Simulation summary

HSE06 run on amorphous O0.6La0.4, Ce_La center (remark: this method failed its lab check; a learned potential made the glass) finished: site-to-site standard deviation of the ε(+1/0) transition level relative to the valence band maximum = 0.14 eV
HSE06 run on amorphous O0.6La0.2Al0.2, Ti_i center (remark: this method failed its lab check; a learned potential made the glass) finished: site-to-site standard deviation of the ε(+4/+3) transition level relative to the valence band maximum = 0.29 eV, site-to-site standard deviation of the ε(+3/+2) transition level relative to the valence band maximum = 0.41 eV, site-to-site standard deviation of the ε(+2/+1) transition level relative to the valence band maximum = 0.19 eV, site-to-site standard deviation of the ε(+1/0) transition level relative to the valence band maximum = 0.38 eV, site-to-site standard deviation of the ε(+3/+1) transition level relative to the valence band maximum = 0.23 eV, site-to-site standard deviation of the ε(+2/0) transition level relative to the valence band maximum = 0.15 eV
HSE06 run on amorphous O0.6667Si0.3333, Zr_Si center (remark: this method failed its lab check; a learned potential made the glass; HSE06 spreads holes too much in silica) finished: site-to-site standard deviation of the ε(+1/0) transition level relative to the valence band maximum = 0.24 eV, site-to-site standard deviation of the ε(0/-1) transition level relative to the valence band maximum = 0.14 eV